{"compound": "FeMn2CSn", "space_group": "P4/mmm", "method": "r2SCAN meta-GGA", "remark": "doubtful", "volume of the unit cell (Z = 1) [Å³]": 67.11}